According to PBEsol, ordered MgSe0.75Te0.25 (Cm, no. 8) (uniaxial [010] strain of -1%) has an energy relative to the unstrained cell of 0.355 meV/atom and a uniaxial stress, positive in tension of -0.395 GPa. According to MACE-MPA-0 (machine-learned potential), Ta5NbMo6 (Immm, no. 71) (biaxial ε∥ = -1.5%, (100) plane) has an energy relative to the unstrained cell of 8.043 meV/atom and a mean in-plane stress, positive in tension of -5.230 GPa. According to PET-MAD-S 1.6 (machine-learned potential), BaPb3S4 (Cmmm, no. 65) (uniaxial strain ∥ [010]: +1.6%, transverse dimensions constant) has an energy relative to the unstrained cell of 2.539 meV/atom and a uniaxial stress, positive in tension of 1.753 GPa. At the GFN1-xTB (tight binding) level, ordered AlP0.75As0.25 (Amm2, no. 38) (biaxial ε∥ = -4.5%, (010) plane) shows an energy relative to the unstrained cell of 38.64 meV/atom and a mean in-plane stress, positive in tension of -6.509 GPa. According to r²SCAN, Ca2Pd3AgGa4 (P-4m2, no. 115) (biaxial ε∥ = -1%, (001) plane) (remark: doubtful) has an energy relative to the unstrained cell of 0.687 meV/atom. According to r²SCAN, ordered Hg0.25Mg0.75Se0.75Te0.25 (P3m1, no. 156) (biaxial ε∥ = +2.4%, (11-20) plane) has an energy relative to the unstrained cell of 6.963 meV/atom and a mean in-plane stress, positive in tension of 1.651 GPa. According to r²SCAN, wurtzite ZnTe (P63mc) (+1.8% shear strain between [1-100] and [11-20]) has an energy relative to the unstrained cell of 0.707 meV/atom and a shear stress of 0.442 GPa. At the PET-MAD-S 1.6 (machine-learned potential) level, ZrAl3-type Pd3In (I4/mmm, no. 139) (biaxial ε∥ = +2%, (100) plane) shows an energy relative to the unstrained cell of 5.814 meV/atom and a mean in-plane stress, positive in tension of 2.710 GPa.